{"compound": "Ru3Zr3SiP2", "space_group": "P-62m", "method": "PBEsol", "density [g/cm³]": 8.14, "states at Fermi level [per eV per atom]": 0.52}
{"compound": "Al4ZrC4", "space_group": "P-3m1", "method": "r²SCAN+rVV10", "volume [Å³ per atom]": 11.8}